With r2SCAN+SOC, we obtain for Zn$_{2}$Sn$_{2}$As$_{3}$P (C2) (remark: The undoped crystal's own electrons and holes change the coefficient by 10 μV/K or more up to 10¹⁸ per cm³ at 600 K and up to 10¹⁹ at 900 K, and the second set's often at heavier doping and lower temperature too. Those values hang on the gap, and on giving electrons and holes the same relaxation time. r2SCAN usually makes a gap too narrow. HSE06 gives these bands a gap of 0.95 eV) a undoped Seebeck coefficient (300 K) of -666 μV/K, a undoped Seebeck coefficient (600 K) of -321 μV/K and a undoped Seebeck coefficient (900 K) of -211 μV/K.

Calculations on La$_{2}$PtO$_{4}$ (Cmce) with r2SCAN+SOC (remark: The undoped crystal's own electrons and holes change the coefficient by 10 μV/K or more up to 10¹⁸ per cm³ at 600 K and up to 10²⁰ at 900 K, and the second set's often at heavier doping and lower temperature too. Those values, of which some even have their sign reversed, hang on the gap, and on giving electrons and holes the same relaxation time. r2SCAN usually makes a gap too narrow. HSE06 gives these bands a gap of 1.76 eV) yield a undoped Seebeck coefficient (600 K) of -158 μV/K and a undoped Seebeck coefficient (900 K) of -130 μV/K.

Calculations on TbRuAsO (P4/nmm) with r2SCAN+SOC (remark: The undoped crystal's own electrons and holes change the coefficient by 10 μV/K or more up to 10²¹ per cm³ at 300 K, up to 10²¹ at 600 K and up to 10²¹ at 900 K, and the second set's often at heavier doping and lower temperature too. Those values hang on the overlap, and on giving electrons and holes the same relaxation time. r2SCAN can close a real gap. In the DFT code and without spin-orbit coupling, HSE06 gives these bands no gap) yield a undoped Seebeck coefficient (300 K) of 6 μV/K, a undoped Seebeck coefficient (600 K) of 9 μV/K and a undoped Seebeck coefficient (900 K) of 10 μV/K.

With HSE06+SOC, we obtain for AgCdGaTe3 (Cm) a undoped Seebeck coefficient (third, 300 K) of -975 μV/K, a undoped Seebeck coefficient (third, 600 K) of -558 μV/K and a undoped Seebeck coefficient (third, 900 K) of -408 μV/K.

With r2SCAN+SOC, we obtain for Hg$_{3}$Se$_{2}$S (Cc) (remark: The undoped crystal's own electrons and holes change the coefficient by 10 μV/K or more up to 10¹⁹ per cm³ at 300 K, up to 10²⁰ at 600 K and up to 10²⁰ at 900 K, and the second set's often at heavier doping and lower temperature too. Those values, of which some even have their sign reversed, hang on the gap, and on giving electrons and holes the same relaxation time. r2SCAN can close a real gap. HSE06 gives these bands no gap) a undoped Seebeck coefficient (300 K) of -54 μV/K, a undoped Seebeck coefficient (600 K) of -43 μV/K and a undoped Seebeck coefficient (900 K) of -34 μV/K.

Calculations on Ca$_{4}$GeP$_{4}$ (P4$_{2}$/nmc) with HSE06+SOC yield a undoped Seebeck coefficient (600 K) of -232 μV/K and a undoped Seebeck coefficient (900 K) of -179 μV/K.

Calculations on ThSe2 (Pnma) with r2SCAN+SOC (remark: The undoped crystal's own electrons and holes change the coefficient by 10 μV/K or more up to 10¹⁸ per cm³ at 900 K, and the second set's often at heavier doping and lower temperature too. Those values hang on the gap, and on giving electrons and holes the same relaxation time. r2SCAN usually makes a gap too narrow. HSE06 gives these bands a gap of 1.03 eV) yield a undoped Seebeck coefficient (b, 600 K) of 184 μV/K, a undoped Seebeck coefficient (b, 900 K) of 127 μV/K and a undoped Seebeck coefficient (c, 600 K) of 45 μV/K.

With r2SCAN+SOC, we obtain for HfFeIrAl (F-43m) (remark: The undoped crystal's own electrons and holes change the coefficient by 10 μV/K or more up to 10¹⁹ per cm³ at 600 K and up to 10²⁰ at 900 K, and the second set's often at heavier doping and lower temperature too. Those values hang on the gap, and on giving electrons and holes the same relaxation time. HSE06 gives these bands a gap of 1.40 eV) a undoped Seebeck coefficient (300 K) of 132 μV/K, a undoped Seebeck coefficient (600 K) of 66 μV/K and a undoped Seebeck coefficient (900 K) of 50 μV/K.

Calculations on SrIn2 (P63/mmc) with HSE06+SOC yield a undoped Seebeck coefficient (300 K) of -22 μV/K, a undoped Seebeck coefficient (600 K) of -40 μV/K and a undoped Seebeck coefficient (900 K) of -52 μV/K.

Calculations on Ba$_{2}$HfSe$_{4}$ (I4/mmm) with r2SCAN+SOC (remark: The undoped crystal's own electrons and holes change the coefficient by 10 μV/K or more up to 10¹⁸ per cm³ at 600 K and up to 10¹⁹ at 900 K, and the second set's often at heavier doping and lower temperature too. Those values, of which some even have their sign reversed, hang on the gap, and on giving electrons and holes the same relaxation time. r2SCAN usually makes a gap too narrow. HSE06 gives these bands a gap of 1.12 eV) yield a undoped Seebeck coefficient (a, 600 K) of -566 μV/K, a undoped Seebeck coefficient (a, 900 K) of -393 μV/K, a undoped Seebeck coefficient (c, 600 K) of 940 μV/K and a undoped Seebeck coefficient (c, 900 K) of 715 μV/K.

With HSE06+SOC, we obtain for CdInAsS (R3m) a undoped Seebeck coefficient (a, 600 K) of -320 μV/K, a undoped Seebeck coefficient (a, 900 K) of -229 μV/K, a undoped Seebeck coefficient (c, 600 K) of -719 μV/K and a undoped Seebeck coefficient (c, 900 K) of -510 μV/K.

With r2SCAN+SOC, we obtain for ErAgSi (P-62m) (remark: The undoped crystal's own electrons and holes change the coefficient by 10 μV/K or more up to 10²¹ per cm³ at 300 K, up to 10²¹ at 600 K and up to 10²¹ at 900 K, and the second set's often at heavier doping and lower temperature too. Those values, of which some even have their sign reversed, hang on the overlap, and on giving electrons and holes the same relaxation time. r2SCAN can close a real gap. In the DFT code and without spin-orbit coupling, HSE06 gives these bands no gap) a undoped Seebeck coefficient (300 K) of -16 μV/K, a undoped Seebeck coefficient (600 K) of -15 μV/K and a undoped Seebeck coefficient (900 K) of -7 μV/K.

With r2SCAN+SOC, we obtain for Cu$_{2}$SiO$_{3}$ (Cmc2$_{1}$) a undoped Seebeck coefficient (a, 900 K) of -872 μV/K, a undoped Seebeck coefficient (b, 900 K) of -458 μV/K and a undoped Seebeck coefficient (c, 900 K) of -186 μV/K.

Calculations on Hg$_{2}$SnSiP$_{4}$ (I-4) with HSE06+SOC yield a undoped Seebeck coefficient (900 K) of -428 μV/K.

With HSE06+SOC, we obtain for NaZn$_{4}$As$_{3}$ (R-3m) a undoped Seebeck coefficient (a, 600 K) of -235 μV/K, a undoped Seebeck coefficient (a, 900 K) of -221 μV/K, a undoped Seebeck coefficient (c, 600 K) of -543 μV/K and a undoped Seebeck coefficient (c, 900 K) of -395 μV/K.

With r2SCAN+SOC, we obtain for Y4Te3Se4 (C2/m) a undoped Seebeck coefficient (900 K) of -440 μV/K.

Calculations on Ba$_{2}$CaIn$_{2}$O$_{6}$ (I4/mmm) with r2SCAN+SOC yield a undoped Seebeck coefficient (900 K) of -420 μV/K.

With HSE06+SOC, we obtain for CaBiO$_{3}$ (P2$_{1}$/c) a undoped Seebeck coefficient (best conducting, 900 K) of -63 μV/K, a undoped Seebeck coefficient (second, 900 K) of -298 μV/K and a undoped Seebeck coefficient (third, 900 K) of -723 μV/K.

Calculations on Ni3Ti-type HfPd$_{3}$ with r2SCAN+SOC (remark: The undoped crystal's own electrons and holes change the coefficient by 10 μV/K or more up to 10²¹ per cm³ at 300 K, up to 10²¹ at 600 K and up to 10²¹ at 900 K, and the second set's often at heavier doping and lower temperature too. Those values hang on the overlap, and on giving electrons and holes the same relaxation time. HSE06 gives these bands no gap) yield a undoped Seebeck coefficient (a, 300 K) of 6 μV/K, a undoped Seebeck coefficient (a, 600 K) of 12 μV/K, a undoped Seebeck coefficient (a, 900 K) of 18 μV/K, a undoped Seebeck coefficient (c, 300 K) of -4 μV/K, a undoped Seebeck coefficient (c, 600 K) of -7 μV/K and a undoped Seebeck coefficient (c, 900 K) of -7 μV/K.

Calculations on K$_{4}$OBr$_{2}$ (I4/mmm) with r2SCAN+SOC yield a undoped Seebeck coefficient (a, 900 K) of -374 μV/K and a undoped Seebeck coefficient (c, 900 K) of -830 μV/K.

With HSE06+SOC, we obtain for In$_{4}$SeS$_{3}$ (Pmn2$_{1}$) a undoped Seebeck coefficient (900 K) of -554 μV/K.

Calculations on Ag$_{2}$HgSiTe$_{2}$Se$_{2}$ (C2) with r2SCAN+SOC (remark: The undoped crystal's own electrons and holes change the coefficient by 10 μV/K or more up to 10¹⁸ per cm³ at 600 K and up to 10¹⁹ at 900 K, and the second set's often at heavier doping and lower temperature too. Those values, of which some even have their sign reversed, hang on the gap, and on giving electrons and holes the same relaxation time. r2SCAN usually makes a gap too narrow. HSE06 gives these bands a gap of 0.88 eV) yield a undoped Seebeck coefficient (third, 300 K) of -695 μV/K, a undoped Seebeck coefficient (third, 600 K) of -326 μV/K and a undoped Seebeck coefficient (third, 900 K) of -175 μV/K.

With r2SCAN+SOC, we obtain for zirconium silicon sulfide (P4/nmm) (remark: The undoped crystal's own electrons and holes change the coefficient by 10 μV/K or more up to 10²⁰ per cm³ at 300 K, up to 10²¹ at 600 K and up to 10²¹ at 900 K, and the second set's often at heavier doping and lower temperature too. Those values hang on the overlap, and on giving electrons and holes the same relaxation time. r2SCAN can close a real gap) a undoped Seebeck coefficient (900 K) of 20 μV/K.

With HSE06+SOC, we obtain for GeP$_{2}$S$_{6}$ (R3) a undoped Seebeck coefficient (900 K) of -278 μV/K.